DFT results

ZrNiZn4 [Pmma]
functional: DFT (r2SCAN)
σ_abs/V for a small spherical nanoparticle in water at λ = 400–700 nm: 14 μm²/μm³
σ_abs/V for a small spherical nanoparticle in water at λ = 700–1350 nm: 4.9 μm²/μm³

PdGeS4 [P2/m]
functional: r2SCAN+D3(BJ)
remark: doubtful
hole effective mass mh* harmonically averaged over directions: 0.714 m_e

V₂CoNiSi₂ [No. 115], (001)-plane biaxial strain: +1%
functional: optB88-vdW
density of states within about 0.2 eV of the Fermi energy: 1.071 states/eV per atom
maximum local spin moment: 0.312 Bohr magnetons

Mg₂Rh₃Bi (112̄0) surface [No. 164]
functional: DFT (r2SCAN)
surface energy: 1.20 J/m^2

TaNiRuPt [Pmmm]
functional: DFT (r2SCAN)
remark: metallic, and in good metals electrons carry most of the heat
κel at room temperature from the Wiedemann–Franz relation: 34 W/mK
bulk-to-shear modulus ratio: 1.93
longitudinal sound velocity: 5.41 km s⁻¹
sound velocity vT (shear mode): 2.99 km s⁻¹
average sound speed v_avg: 3.34 km s⁻¹
Debye temp.: 411 K
κph,min: 1.1 W/mK

YCuOS [P4/nmm]
functional: r2SCAN + spin-orbit coupling
SOC-induced valence-band spin splitting: 0.00 meV
valence-band spin-splitting constant: 0.00 eV Å
conduction-band spin splitting: 0.00 meV
linear spin-splitting coefficient of the conduction band: 0.00 eV Å

Sc2GaSn3 [I41/amd]
functional: DFT (r2SCAN)
Bader volume averaged over Sc sites: 12.5 Å³
Bader volume averaged over Ga sites: 21.4 Å³
Bader volume averaged over Sn sites: 28.7 Å³

RuIn₁₅As₁₆ [No. 217]
functional: r2SCAN+rVV10
remark: the magnetic order is undecided
magnetic moment per atom: 0.03 μB per atom

CaY₂ZrO₆ [No. 146], Co_Zr, at the allowed chemical potentials that minimize its formation energy
functional: r2SCAN with HSE06 band edges
remark: further charges may be stable
defect formation energy at the valence band maximum (q = -3): 12.75 eV

Fd3̄m Si (111)/R3̄m CaGa₂As₂ (101̄4) heterojunction, coincidence cell 2
functional: r2SCAN+rVV10 with HSE06 band edges
band offset VBM(film) − VBM(substrate): -0.908 eV
band offset CBM(film) − CBM(substrate): -0.195 eV

NaGa(TeO₃)₂ [No. 61]
functional: r2SCAN shifted to the HSE06 gap
long-wavelength limit of the optical refractive index n∞: 2.02
optical permittivity ε_opt: 4.09
n(589 nm): 2.08
long-wavelength refractive-index anisotropy: 0.102
589 nm birefringence: 0.113
Abbe's number: 25

La₆Pd₁₃Cd₄ [No. 229]
functional: DFT (r2SCAN)
CIE 1976 lightness: 76
a* value: -3
CIELAB b*: 4
C* value in CIELAB color space: 5

ScCr(BO₃)₂ [No. 148]
functional: r2SCAN+U
saturation magnetization: 0.37 T

BaSi₆ON₈ [No. 44], Al_Si, Wyckoff 4d, x = 0, y = 0.34, z = 0.46
functional: r2SCAN with HSE06 band edges
remark: further charges may be stable
ZPL energy for electron capture by the 0 charge state: 4.73 eV
relaxation energy E_rel (electron capture, initial charge 0): 0.88 eV
average phonon energy ⟨ħω⟩ for electron trapping at a defect of charge 0: 77 meV
lower bound on the Huang–Rhys factor S for electron capture in charge state 0: 11.4
classical activation energy for non-radiative electron capture by a centre of charge 0: 4.20 eV
luminescence peak if a centre of charge 0 captures an electron radiatively: 3.85 eV

amorphous Hf62Al27La11 oxide
functional: r2SCAN+rVV10
remark: a learned potential made the glass; this method failed its lab check; its conductivities tend to be low
100 K thermal conductivity by the Allen-Feldman (AF) method: 0.379 W/mK
150 K thermal conductivity by the Allen-Feldman (AF) method: 0.534 W/mK
200 K thermal conductivity by the Allen-Feldman (AF) method: 0.656 W/mK
250 K thermal conductivity by the Allen-Feldman (AF) method: 0.747 W/mK
400 K thermal conductivity by the Allen-Feldman (AF) method: 0.897 W/mK
500 K thermal conductivity by the Allen-Feldman (AF) method: 0.944 W/mK

C₂₈H₁₂F₄N₄O₂S₂ [No. 2]
functional: r2SCAN+rVV10
elastic constant C11: 23.1 GPa
elastic constant C12: 5.2 GPa
elastic constant C13: 6.8 GPa
elastic constant C22: 31.0 GPa
elastic constant C23: 9.2 GPa
elastic constant C33: 35.7 GPa

Na₂AuSb [No. 63], Te_Sb
functional: r2SCAN+rVV10 with HSE06 band edges
remark: further charges may be stable
charge-state transition level (+1/0) referenced to the VBM: 0.66 eV
charge-state transition level (+1/0) under the CBM: 0.01 eV

Zn₂C [No. 194]
functional: mBEEF
remark: doubtful: it includes the strain energy of another functional's geometry
E_form: 0.99 eV atom⁻¹

Pd₄PtS [No. 12]
functional: DFT-PBEsol
softest optical mode frequency at q = 0 (negative if unstable): -135.0 cm⁻¹

V₂FePt₃ (010) surface [No. 65], 11.3 Å thick film
functional: DFT (r2SCAN)
remark: not the ground state; doubtful: the run may have ended in a false, metastable or unconverged electronic or spin state
average distance from each atom to its closest neighbor: 2.684 Å
separation of the film's two opposite outermost atomic planes: 9.861 Å
shortest interatomic distance d_min: 2.668 Å

FeTaF₆ [No. 225]
functional: DFT-PBEsol
volume: 16.2 Å3/atom

AlN, Niᵢ
functional: r2SCAN with HSE06 band edges
ZPL energy for electron capture by the +1 charge state: 2.88 eV
relaxation energy E_rel (electron capture, initial charge +1): 0.82 eV
average phonon energy ⟨ħω⟩ for electron trapping at a defect of charge +1: 74 meV
lower bound on the Huang–Rhys factor S for electron capture in charge state +1: 11.1
classical activation energy for non-radiative electron capture by a centre of charge +1: 1.29 eV
luminescence peak if a centre of charge +1 captures an electron radiatively: 2.06 eV

Cd3SnS4 [I-42m]
functional: DFT-PBEsol
static k value: 12.8

YPdAs₂ [No. 129]
functional: DFT (r2SCAN)
interband ε2 at 0.5 eV: 118
interband ε2 at 0.75 eV: 65
interband ε2 at 1 eV: 46
interband ε2 at 1.25 eV: 24
interband ε2 at 1.5 eV: 8.5
interband ε2 at 2 eV: 7.2

SiO2 [C2221], B on Si's site
functional: r2SCAN with HSE06 band edges
remark: further charges may be stable
ZPL energy for electron capture by the 0 charge state: 4.38 eV
relaxation energy E_rel (electron capture, initial charge 0): 1.40 eV
average phonon energy ⟨ħω⟩ for electron trapping at a defect of charge 0: 110 meV
classical activation energy for non-radiative electron capture by a centre of charge 0: 1.59 eV
luminescence peak if a centre of charge 0 captures an electron radiatively: 2.98 eV
emission FWHM at room temperature for electron capture in charge state 0: 0.94 eV

beta-HfMo₂O₈, (001)-plane biaxial strain: -2%
functional: hybrid DFT (HSE06)
softest optical mode frequency at q = 0 (negative if unstable): 69.79 cm⁻¹

Cs₂ScPu₃O₁₂ [No. 12]
functional: r2SCAN+U
magnetic moment per atom: 0.00 μB per atom

Fm3̄m NaBr (110)/Cmme Pb₂OClF (001) heterojunction, coincidence cell 2
functional: r2SCAN+rVV10 with HSE06 band edges
band offset VBM(film) − VBM(substrate): -0.0734 eV
band offset CBM(film) − CBM(substrate): 1.93 eV

K₂CdZnF₆ [No. 225], at the lattice parameters of Rb₂CdZnF₆
functional: PET-MAD-S 1.6 (machine-learned potential)
arithmetic mean of the Voigt and Reuss shear moduli: 25.96 GPa
Young's modulus (Voigt–Reuss–Hill average): 68.48 GPa
C11: 115.6 GPa
C12: 36.81 GPa
C44: 19.51 GPa
polycrystalline Poisson's ratio ν (Hill average): 0.319

Cs₃MnBr₇ [No. 127]
functional: r2SCAN+U+rVV10
volume: 35.9 Å3/atom

LaBi₅O₉ [No. 8]
functional: hybrid DFT (HSE06)
theoretical electronic band gap: 2.14 eV

Ba₄FeTi₂O₁₀ [No. 64]
functional: r2SCAN+U
E_form: -3.01 eV atom⁻¹